When Cs<sub>3</sub>U<sub>3</sub>SnSe<sub>8</sub> (R-3m, No. 166) is calculated with r²SCAN+rVV10, the absolute value of the spin moment μ<sub>S</sub> at the U site (SOC included) is 2.11 Bohr magnetons and the total spin moment M<sub>spin</sub> with spin–orbit coupling (SOC) is 6.67 μB per formula unit. When Mn<sub>5</sub>SnO<sub>12</sub> (C2/m, No. 12) is calculated with r²SCAN+U+rVV10, the mean Bader charge on manganese atoms is 1.99 e, the mean Bader charge on tin atoms is 2.55 e and the mean Bader charge on oxygen atoms is -1.04 e. When CdIn<sub>2</sub>SiAs<sub>4</sub> (I-42m, No. 121) is calculated with r²SCAN+rVV10, the shear elastic modulus is 31.1 GPa, the modulus of elasticity in tension is 80.5 GPa, the Poisson's ratio (μ) is 0.29, the density is 5.38 g/cm^3, the bulk modulus (K) is 64.9 GPa and the A^U is 0.71. When Na<sub>5</sub>LuMo<sub>4</sub>O<sub>16</sub> (I4<sub>1</sub>/a, No. 88) is calculated with r2SCAN, the electron density-of-states effective mass is 4.0 mₑ, the N<sub>c</sub> at room temperature is 2e+20 per cm³, the energy difference between the first and second conduction bands is 0.06 eV, the m<sub>h</sub>* is 13 mₑ, the density-of-states mass m<sub>d</sub>* for holes is 12 mₑ and the effective density of states at the valence band edge at room temperature is 1.1e+21 per cm³. When Ti4PAsBiSb (P2/m) is calculated with HSE06, the volume is 18.8 A^3/atom. When RbTlPtF<sub>6</sub> (P312, No. 149) is calculated with r2SCAN, the mean Bader charge on rubidium atoms is 0.94 e, the mean Bader charge on thallium atoms is 0.90 e, the mean Bader charge on platinum atoms is 2.02 e and the mean Bader charge on fluorine atoms is -0.64 e. When Ta2Ru2CN3 (Pmm2) is calculated with r2SCAN, the electronic density of states near the Fermi level (within about 0.2 eV) is 0.456 states/eV per atom. We ran r²SCAN with spin–orbit coupling on free carriers (electrons) in alpha-lithium aluminum hydride (P2<sub>1</sub>/c, No. 14) and found that its thermoelectric power (TEP) at 600 K with doping of 1e+18 per cubic centimetre is -658 μV/K, its thermoelectric power (TEP) at 600 K with doping of 1e+19 per cubic centimetre is -461 μV/K, its thermoelectric power (TEP) at 600 K with doping of 1e+20 per cubic centimetre is -272 μV/K and its thermoelectric power (TEP) at 600 K with doping of 1e+21 per cubic centimetre is -121 μV/K. We ran vdW-DF-cx on CoAsS (cobalt sulfarsenide) (Pmn2<sub>1</sub>, No. 31) and found that its electronic density of states near the Fermi level (within about 0.4 eV) is 0.154 states/eV per atom. When V<sub>2</sub>OF<sub>2</sub> (P-3m1, No. 164) is calculated with r²SCAN+rVV10, the largest atomic magnetic moment is 2.11 Bohr magnetons, the saturation magnetisation μ_0M_s is 0.00 T and the energy advantage of parallel spin alignment over the best alternative arrangement is -283 meV per magnetic atom. When P3Te2O12 (R-3) is calculated with r²SCAN shifted to the HSE06 gap, the long-wavelength refractive index is 1.91, the high-frequency dielectric constant is 3.66, the index of refraction at 589 nm is 1.76 and the Δn (long-wavelength limit) is 0.023. When CaRuO<sub>3</sub> (calcium ruthenium trioxide) (I4/mcm, No. 140) is calculated with r2SCAN, the formation energy is -2.02 eV per atom.